Computed values

crystal; symmetry; method; result
Bi₂CuFeO₆; R3; r2SCAN+U; "conventional cell volume (hexagonal axes, Z = 3) 362.7 Å³; volume per atom 12.09 Å³"
Co₃IrTaW; R3m; HSE12; unit cell volume (hexagonal axes, 18 atoms) 234.8 Å³
CoRuSi₂; P2₁; PET-OMat-S (machine-learned potential); "unit cell volume (8 atoms) 97.06 Å³; volume per atom 12.13 Å³"
CaGeN; P4/nmm; PBEsol; "unit-cell volume 93.31 Å³; number of formula units Z 2; volume per atom 15.55 Å³"
CuZn₃; I4/mmm; optB86b-vdW; "unit-cell volume 107.4 Å³; number of atoms in the cell 8; volume per atom 13.43 Å³"
ordered Ba₀.₂₅Ca₀.₇₅Se; Cmmm; MS-PBEl; "unit cell volume 475.6 Å³; number of atoms in the cell 16"
As₂EuZn₂; P-3m1; r2SCAN; cell volume V (Z = 1) 108.2 Å³
SbTe; Fm-3m; PET-OMAD-S (machine-learned potential); "volume of the unit cell 240.8 Å³; number of atoms in the cell 8"
manganese telluride; P6₃/mmc; PBEsol; "cell volume 85.97 Å³; number of atoms in the cell 4"
Ba₃P₄Si₂; C2/c; r2SCAN+rVV10; "volume of the unit cell 1014 Å³; number of atoms in the cell 36"
B1 lanthanum antimonide; -; PBE; "conventional cell volume 280.6 Å³; number of atoms in the cell 8"
BaCu2Ga2; I4/mmm; r2SCAN; "unit cell volume (10 atoms) 210.8 Å³; volume per atom 21.08 Å³"
Cr3C; Pnma; PET-OMat-S (machine-learned potential); conventional cell volume (16 atoms) 155.3 Å³
CHf₂; P4₂/mnm; PET-OMat-S (machine-learned potential); cell volume (6 atoms) 98.42 Å³
Ag₂BiF₈Sb; I4/mmm; PET-MAD-S 1.6 (machine-learned potential); "volume of the unit cell 357.2 Å³; number of atoms in the cell 24"
LaN₄Pu₂; Cmc2₁; r2SCAN; "unit-cell volume 430.9 Å³; number of atoms in the cell 28; volume per atom 15.39 Å³"